Al1 Cu3 O6 Rh2 [C2/m]
functional: HSEsol
remark: doubtful: it includes the strain energy of another functional's geometry
energy of mixing from CuRhO2 and CuAlO2 in the R-3m structure: -2.558 meV/atom